Q: What does WC give for Cu5AgNi(11-20) [R3m] (6.5 Å slab) (remark: doubtful: it includes the strain energy of another functional's geometry)?
A: The E_surf is 2.01 J m-2.

Task: estimate the GGA-PBEsol result for the (001) surface of Nb6Mo5Ru [Immm] (6.8 Å film).
Answer: E_surf 3.09 J m-2

Q: What does r2SCAN meta-GGA give for the (010) surface of TlGdTi2O6 [Pmn21]?
A: The E_surf is 0.71 J m-2.

Q: What does r2SCAN meta-GGA give for the (111) surface of ceria (CeO2) [Fm-3m] (ending in O over Ce)?
A: The E_surf is 0.86 J m-2.
Experiment gives CeO2 (Fm-3m) a mean surface energy of 1.16 J/m² (surface enthalpy, anhydrous surface, averaged over facets, calorimetry on nanoparticles).

Task: estimate the r²SCAN+rVV10 result for the (0001) surface of Bi6SiTe10 [R-3m] (ending in Te over Bi, Te, Bi, Te, Te, Bi, Te and Si).
Answer: E_surf 0.16 J m-2

Q: What does r2SCAN meta-GGA give for Nb2SbO6F(010) [Imma] (remark: perhaps lowered by a distortion)?
A: The E_surf is 0.23 J m-2.

Task: estimate the r2SCAN meta-GGA result for the (010) surface of La2Cu2O5 [Pbam] (ending in O over La).
Answer: E_surf 0.72 J m-2

Task: estimate the r2SCAN meta-GGA result for CdSc4HfAs6O24(031) [C2].
Answer: E_surf 1.15 J m-2

Q: What does r2SCAN meta-GGA give for LaSeF(10-10) [P63/mmc]?
A: The E_surf is 0.61 J m-2.

Q: What does r2SCAN meta-GGA give for the (001) surface of Rh2S3 [Pbcn] (ending in half a plane of S over S and Rh)?
A: The E_surf is 1.28 J m-2.

Task: estimate the r2SCAN meta-GGA result for rhombohedral MoB2(10-17).
Answer: E_surf 2.89 J m-2

Q: What does HSE06 hybrid DFT give for the (11-20) surface of YCu3P2 [P-3m1] (3.9 Å film) (remark: doubtful: it includes the strain energy of another functional's geometry)?
A: The E_surf is 0.94 J m-2.